r2SCAN meta-GGA run on BaSr5Au4 [C2/m] finished: N(EF) including spin-orbit coupling = 0.63 per eV per atom
r2SCAN+rVV10 run on Tl2AgBrCl2 [Cmcm] finished: average partial charge on thallium by Bader partitioning = 0.70 e, average partial charge on silver by Bader partitioning = 0.54 e, average partial charge on bromine by Bader partitioning = -0.58 e, average partial charge on chlorine by Bader partitioning = -0.68 e
HSE06 + spin-orbit coupling run on Ti2ReB2 [P4/mbm], electrons finished: thermoelectric power at 300 K and a carrier density of 1e+18 cm⁻³ = 7 uV/K, thermoelectric power at 300 K and a carrier density of 1e+19 cm⁻³ = 7 uV/K, thermoelectric power at 300 K and a carrier density of 1e+20 cm⁻³ = 7 uV/K, thermoelectric power at 300 K and a carrier density of 1e+21 cm⁻³ = 6 uV/K
r2SCAN meta-GGA run on Sc4SbAsSe2 [P2/m] finished: real part of the relative permittivity at 633 nm = 5.7, imaginary part of the dielectric function at 633 nm = 7.8
r2SCAN+rVV10 run on Li2Ba4Cd3P6 [Cmcm] finished: number of 5p electrons per barium atom in filled states = 6.0, centre of gravity of the occupied Ba 5p states with respect to the top of the valence band = -13.23 eV, number of 4d electrons per cadmium atom in filled states = 10, centre of gravity of the occupied Cd 4d states with respect to the top of the valence band = -8.84 eV, number of 3p electrons per phosphorus atom in filled states = 4.7, centre of gravity of the occupied P 3p states with respect to the top of the valence band = -2.11 eV
r2SCAN meta-GGA run on Hf2GaN [P6_3/mmc] finished: density of states N(E) averaged over approximately EF ± 0.2 eV = 0.279 states/eV per atom
HSE06 + spin-orbit coupling run on wurtzstannite CZTS, positive charge carriers (holes) finished: maximum PF/τ at 300 K = 9.5 ×10¹⁰ W/(m K² s), maximum PF/τ at 600 K = 28 ×10¹⁰ W/(m K² s), maximum PF/τ at 900 K = 48 ×10¹⁰ W/(m K² s)
r2SCAN meta-GGA run on VFeB [P-62m], (11-21) surface, ending in 2 B over 2 V finished: work function = 4.70 eV
r2SCAN+rVV10 with HSE06 band edges run on orthorhombic CaTiO3 (001)/tetragonal MgF2 (100) finished: VBM of CaTiO3 relative to MgF2 = 2.37 eV, CBM of CaTiO3 relative to MgF2 = -3.34 eV
r2SCAN+rVV10 run on cubic ZnTe (110) on top of cubic ZrO2 (110) finished: separation work = 0.750 J m⁻², shortest film–substrate distance = 1.86 angstrom, interface dipole potential = 1.42 eV
r2SCAN meta-GGA run on NiRhPt2 [P4/mmm] finished: interband contribution to ε2 at 0.5 eV = 114, interband contribution to ε2 at 0.75 eV = 83, interband contribution to ε2 at 1 eV = 56, interband contribution to ε2 at 1.25 eV = 44, interband contribution to ε2 at 1.5 eV = 37, interband contribution to ε2 at 2 eV = 24
MACE-MPA-0 (machine-learned potential) run on Co3Pd2Ni3 [P3m1] (remark: without LO-TO splitting) finished: highest Γ-point phonon frequency = 268 cm^-1